Simulation summary

According to r2SCAN+rVV10, La6SbTe3S2 [C2/m] has a S-3p N(EF) per eV per S atom of 0.030.
At the DFT-r2SCAN level, Mg4AuZn [I422] shows a mean atoms-in-molecules (AIM) charge on Mg of 1.24 e, a mean atoms-in-molecules (AIM) charge on Au of -3.02 e and a mean atoms-in-molecules (AIM) charge on Zn of -1.95 e.
According to r2SCAN with HSE06 band edges, a Zr self-interstitial (Zr_i) in scheelite-type zirconium orthosilicate (defect formation energy minimized over growth conditions) (remark: further charges may be stable) has a ΔEf(q = -2) with the Fermi energy at the VBM of 21.11 eV.
At the DFT-r2SCAN level, BaSi4O9 [P321] shows a mean on-site force constant Φii of Ba of 88 N/m, a mean on-site force constant Φii of Si of 665 N/m and a mean on-site force constant Φii of O of 362 N/m.
At the DFT-r2SCAN level, Cs2KBaPb2Po(CO3)2F3 [P3m1] shows a total magnetic moment per atom of 0.0 μ_B/atom.
When unstrained RuO2 (rutile, P42/mnm) is measured, the highest zone-centre phonon is 716 cm⁻¹ (single crystal, B2g, highest of Raman-active modes only, Raman scattering). At the DFT-HSE06 level, RuO2 [P42/mnm] (+1.5% biaxial strain in the (110) plane) (remark: without LO-TO splitting) shows a highest-frequency Γ mode without LO–TO splitting of 708 cm-1.
At the r2SCAN+rVV10 level, Y6BeBr10 [P-1] shows a closest Y–Be contact distance of 2.63 Å and a closest Y–Br contact distance of 2.79 Å.
According to DFT-r2SCAN, Ba5Sn4 [C2/m] has an absorptance averaged over the solar spectrum in the opaque limit of 57 %, a fraction of daylight transmitted by a 10-nm-thick film of 32 %, a width of the photon-energy range with hyperbolic dispersion of 0.00 eV and a mean interband ε″ (800–2500 nm) of 11.
At the DFT-r2SCAN level, LuRuB4 [Pbam] shows an imaginary dielectric function ε2 (interband only) at 3 eV of 13 and an imaginary dielectric function ε2 (interband only) at 5 eV of 11.
At the PET-MAD-S 1.6 (machine-learned potential) level, Ba2AgAs [R-3m] shows a lowest zone-centre optic mode frequency (negative when imaginary) of 61.06 cm-1.
According to r2SCAN+rVV10, cesium tetrathiotungstate [Pnma] (temp. 300 K) has a cubic force at classical thermal amplitudes (% of harmonic) of 19, a percent 4-phonon contribution to τ⁻¹ of heat-carrying phonons of 16 and a coherence contribution to lattice thermal conductivity in percent of 25.
At the DFT-r2SCAN level, MnCo4In3 [R-3m] (+1.5% equibiaxial strain in (0001)) shows a total magnetic moment per atom of 1.0 μ_B/atom.
According to DFT-r2SCAN, a (211)-oriented Nb6AuSb surface [Pm-3] has a work function Φ of 3.9 eV.
According to DFT-r2SCAN, Ba6PtTi5O18 [P3m1] (temp. 300 K) has a median mean free path of heat-carrying phonons of 24 nm, a thermal-conductivity-weighted median phonon group velocity of 2.9 km s⁻¹ and a median phonon scattering time for heat-carrying modes of 5.7 ps.
According to r2SCAN+rVV10, platinum dinitrate [P21/c] (temp. 300 K) has a cubic force at classical thermal amplitudes (% of harmonic) of 12.
According to DFT-r2SCAN, TaCo2Pd [R-3m] has a maximum on-site magnetic moment of 1.24 Bohr magnetons, a μ0M of 0.00 T, an absolute value of the spin polarization at EF of 0.00 % and an energetic preference for ferromagnetism over the lowest-lying alternative ordering of -5 meV per magnetic atom.